CrAuS2 [#166] (600 K) was studied in DFT (r2SCAN), where its frequency below which heat is carried in 100 nm grains (50%) equals 102 cm-1 and its frequency below which heat is carried in 100 nm grains (90%) equals 222 cm-1.
Within TASK, GaAlIn2Se4 [#1] (under biaxial strain of -0.8% in the (001) plane) is found to have a computed smallest direct gap of 1.619 eV.
Within r2SCAN+U and HSE06, LaNiTeO6 [C2] (remark: signs depend on the cell's orientation) is found to have a piezoelectric strain coefficient (d34) of 1.0 pC/N and a piezoelectric strain coefficient (d36) of 3.2 pC/N.
Within r2SCAN+rVV10, Cs6K3AlSb4 [P63/mmc] is found to have an energy above hull of 0.0 meV/atom, a cohesive energy of 2.23 eV/atom, a density of 3.99 g/cm³ and a formation energy with spin-orbit coupling of -0.638 eV/atom.
IrRh2ZrB [#123] was studied in DFT (r2SCAN), where its reflectance (450 nm) equals 58 %, its reflectance (550 nm) equals 46 %, its reflectance (633 nm) equals 42 % and its reflectance (650 nm) equals 42 %.
A Si dopant on an Al site (Si_Al) in wurtzite AlAs [#186] (at the chemical potential limit most favorable to the defect) was studied in r2SCAN with HSE06 band edges, where its formation energy with Fermi level at valence band top (charge +1) equals -0.60 eV, its formation energy with Fermi level at valence band top (charge 0) equals 1.44 eV, its formation energy with Fermi level at valence band top (charge -1) equals 3.51 eV and its formation energy with Fermi level at valence band top (charge -2) equals 6.47 eV.
KNa2NpI6 [R3] was studied in r2SCAN+rVV10 shifted to the HSE06 gap, where its refractive index at 589 nm (across c) equals 1.84 and its refractive index at 589 nm (along c) equals 1.87.
MnGeAsO [P4/nmm] was studied in r2SCAN+rVV10, where its mean interband ε2 from 800 to 2500 nm equals 11.
CaFeAlGe2 [P3m1] was studied in DFT (r2SCAN), where its bulk modulus equals 63 GPa.
Within DFT (r2SCAN), an AgCaGe2O6(110) slab [#15] (top layer O, then Ca) is found to have an outer atoms move out from slab middle (O) of 0.12 Å.
Electrons in SC16 GaAs [Pa-3] was studied in r2SCAN+SOC (remark: The undoped crystal's own electrons and holes change the coefficient by 10 μV/K or more up to 10¹⁸ per cm³ at 300 K, up to 10¹⁹ at 600 K and up to 10¹⁹ at 900 K, and the second set's often at heavier doping and lower temperature too. Those values hang on the gap, and on giving electrons and holes the same relaxation time. r2SCAN can close a real gap), where its Seebeck coefficient at 300 K (doping 1e+18 per cm³) equals -87 μV/K, its Seebeck coefficient at 300 K (doping 1e+19 per cm³) equals -53 μV/K and its Seebeck coefficient at 300 K (doping 1e+20 per cm³) equals -74 μV/K.
Within r2SCAN+rVV10, As2Se2S [#12] is found to have a volume of 23.8 Å³ per atom.